Crystal, Space group, Method, Volume of the unit cell [Å³], Number of formula units Z
CsKAu2, P-6m2, r²SCAN+rVV10, 145.1, 1